Simulation summary

Task: estimate the r2SCAN+rVV10 shifted to the HSE06 gap result for CdAu2I4 in I-4.
Answer: theoretical blueshift of the absorption onset from the bandgap 0.03 eV, direct absorption edge (α = 10 μm⁻¹) 3.13 eV, absorption coefficient at 589 nm from direct transitions 3.1 per μm and photovoltaic efficiency limit of a 0.5 μm film from direct optical transitions 22.8 %

Q: What does r2SCAN+rVV10 shifted to the HSE06 gap give for P in P-3m1?
A: The theoretical blueshift of the absorption onset from the bandgap is 1.65 eV, the direct absorption edge (α = 10 μm⁻¹) is 2.80 eV, the absorption coefficient at 589 nm from direct transitions is 0.00 per μm and the photovoltaic efficiency limit of a 0.5 μm film from direct optical transitions is 2.8 %.

Q: What does r2SCAN shifted to the HSE06 gap give for Ca4N2S in Cmcm?
A: The theoretical blueshift of the absorption onset from the bandgap is 0.22 eV, the direct absorption edge (α = 10 μm⁻¹) is 2.72 eV, the absorption coefficient at 589 nm from direct transitions is 0.89 per μm and the photovoltaic efficiency limit of a 0.5 μm film from direct optical transitions is 17.1 %.

Task: estimate the r2SCAN shifted to the HSE06 gap result for BiAlIrO6 in P-31c, trigonal.
Answer: theoretical blueshift of the absorption onset from the bandgap 0.21 eV, direct absorption edge (α = 10 μm⁻¹) 1.06 eV, absorption coefficient at 589 nm from direct transitions 34 per μm and photovoltaic efficiency limit of a 0.5 μm film from direct optical transitions 18.6 %